Calculated properties

LaHTe (P-6m2) was studied in r2SCAN + SOC, where its split-off energy Δ$_{so}$ equals 0.61 eV, its valence-band spin splitting Δ$_{v}$ equals 0.00 meV and its conduction band spin-splitting energy equals 0.00 meV.